DFT results

| Formula | Symmetry | System | Functional | Remark | Thermoelectric power at 600 K and a carrier density of 1e+18 cm⁻³ [uV/K] | Thermoelectric power at 600 K and a carrier density of 1e+19 cm⁻³ [uV/K] | Thermoelectric power at 600 K and a carrier density of 1e+20 cm⁻³ [uV/K] | Thermoelectric power at 600 K and a carrier density of 1e+21 cm⁻³ [uV/K] |
|---|---|---|---|---|---|---|---|---|
| ZnC8O4F4·4H2O | P-1 | holes | r2SCAN with spin–orbit coupling | The holes are so heavy that they may hop rather than move in bands, which the calculation assumes | 766 | 568 | 369 | 162 |
| C6H4AgN5 | No. 2 | hole carriers | r2SCAN with spin–orbit coupling | The holes are so heavy that they may hop rather than move in bands, which the calculation assumes | 785 | 586 | 388 | 189 |
| LuCuO2 | No. 194 | hole carriers | r2SCAN with spin–orbit coupling | - | 862 | 664 | 465 | 266 |
| GeSiS4 | No. 82 | electron transport | r2SCAN with spin–orbit coupling | - | -598 | -400 | -211 | -80 |
| Mg2TiGeN4 | No. 31 | electron transport | HSE06 with spin–orbit coupling | - | -631 | -433 | -240 | -90 |
| HgZnS2 | No. 115 | hole carriers | HSE06 with spin–orbit coupling | - | 621 | 424 | 234 | 99 |
| Ag2BeSnSe4 | No. 121 | hole carriers | HSE06 with spin–orbit coupling | - | 610 | 422 | 250 | 114 |
| quartz-type BPO4 | P3121 | holes | r2SCAN with spin–orbit coupling | - | 839 | 640 | 442 | 246 |